Task: estimate the r2SCAN result for MgBaSi (P4/nmm, no. 129) (remark: metallic, and in good metals electrons carry most of the heat).
Answer: bulk over shear modulus 1.42, longitudinal sound speed 4.35 km/s, transverse sound speed 2.63 km/s, mean sound speed 2.90 km/s, Debye temperature 283 K and minimum lattice thermal conductivity 0.57 W/(m K)